Simulation summary

Within r2SCAN meta-GGA, Zr₅CuPb₃ in P6₃/mcm is found to have a G of 66.0 GPa, a Young's modulus of 165 GPa, a Poisson ratio of 0.25, a mass per unit volume of 9.64 g/cm³, a bulk modulus of elasticity of 109 GPa and a Ranganathan–Ostoja-Starzewski anisotropy index of 0.04.